DFT results

Within PBE, PdSn [Pnma] is found to have a conventional cell volume (Z = 4) of 159.7 Å³.